Calculated properties

DFT (r2SCAN) gives a neutral Cr monovacancy (v_{Cr}) in CrV2S4 [C2/m, no. 12] (Cr-rich conditions) a unrelaxed formation energy of 2.73 eV and a change of net moment of 1.7 μB.
PET-OMat-S (machine-learned potential) gives Ti3VC2P2 [P-6m2, no. 187] (P-6m2 ordering, 15% unlike pairs) a volume of 12.2 Å³ per atom.
r2SCAN+rVV10 gives a cubic InAs(110)/monoclinic SrNb2O6(010) stack a work of separation of 0.30 J/m², a shortest distance across of 1.86 Å and an interface dipole of 0.67 eV.
r2SCAN+rVV10 shifted to the HSE06 gap predicts that C9H10BF3N3P [P21, no. 4] has an onset of direct absorption at 1 per μm of 4.19 eV, a computed onset above band gap of 0.05 eV, an onset of direct absorption at 10 per μm of 4.89 eV, a direct absorption at 589 nm of 0.00 per μm and an efficiency of an ideal solar cell 0.5 μm thick by direct absorption of 0.0 %.
PBEsol+DMFT gives Sr2CuNiO3Se [P4/nmm, no. 129] a largest lasting moment of a d shell in the paramagnet of 1.459 μB and a largest instantaneous moment of a d shell of 1.663 μB.
DFT (r2SCAN) predicts that Al2SSeTe [Cm, no. 8] has a volume of 26.8 Å³ per atom.
DFT-LDA gives a neutral Ba monovacancy (VBa) in BaMg2AgGa [I4mm, no. 107] (supercell size: 25 atoms, reference: pure elements) (remark: doubtful: it includes the strain energy of another functional's geometry) a defect formation energy of 3.03 eV.
r2SCAN+rVV10 gives Cs2SeBr2Cl4 [I4/mmm, no. 139] a band centre from the valence band top (filled shells, Cl 3p) of -1.76 eV.